gadolinium orthogallate (GdGaO₃) (R3c, No. 161) was studied in DFT (PBE), where its volume of the conventional unit cell (hexagonal axes) equals 353.0 Å³ and its number of atoms in the cell equals 30.
AlRu₂Si₂ (P3̄m1, No. 164) was studied in MACE-MPA-0 (machine-learned potential), where its volume of the conventional unit cell (5 atoms) equals 73.88 Å³.
bcc ruthenium was studied in DFT-LDA, where its volume of the conventional unit cell (2 atoms) equals 26.95 Å³ and its volume per atom equals 13.47 Å³.
Within r2SCAN+rVV10, CaLa2WO7 (P21/c) is found to have a volume of the conventional unit cell of 603.7 Å³ and a number of atoms in the cell of 44.
Within SevenNet-0 (machine-learned potential), La2InAl (Fm-3m) is found to have a volume of the conventional unit cell of 470.9 Å³ and a number of atoms in the cell of 16.
TaNiSr₂O₆ (I4/m, No. 87) was studied in r2SCAN+U, where its volume of the conventional unit cell equals 242.2 Å³ and its number of atoms in the cell equals 20.
Within DFT (PBEsol), Al₄InAu₃Ca₂ (P4̄m2, No. 115) is found to have a volume of the conventional unit cell of 204.3 Å³ and a number of atoms in the cell of 10.
Within r2SCAN0, TaTlS₃ (Pnma, No. 62) is found to have a volume of the conventional unit cell of 475.0 Å³, a number of formula units Z of 4 and a volume per atom of 23.75 Å³.
Within DFT (PBEsol), Ga₂In₂P₃Sb (Cmm2, No. 35) is found to have a volume of the conventional unit cell of 394.9 Å³ and a number of formula units Z of 2.
TiZr₃Se₈ (Cmmm, No. 65) was studied in DFT (PBEsol), where its volume of the conventional unit cell equals 598.7 Å³, its number of atoms in the cell equals 24 and its volume per atom equals 24.95 Å³.
Within r2SCAN meta-GGA, Hf₃AsN (Cmcm, No. 63) is found to have a volume of the conventional unit cell (20 atoms) of 319.8 Å³ and a volume per atom of 15.99 Å³.
SiCO₄ (P1, No. 1) was studied in DFT (PBEsol), where its volume of the conventional unit cell (Z = 2) equals 142.6 Å³.